Simulation summary

| compound | symmetry | method | critical tensile strain ε$_c$ at peak stress [%] | ideal strength under tension parallel to c [GPa] |
|---|---|---|---|---|
| Sc$_3$AlO$_6$ | R-3, no. 148 | r2SCAN meta-GGA | 16 | 27.7 |
| Ca$_3$NbO$_6$ | R-3, no. 148 | r2SCAN meta-GGA | 20 | 15.9 |